First-principles data

ZrFeC4 [I4/mmm]
functional: GGA-PBE
cell volume V (Z = 8): 430.6 Å³

BiSbS2O6F2 [Pm]
functional: LDA
volume of the unit cell (12 atoms): 195.1 Å³
volume per atom: 16.25 Å³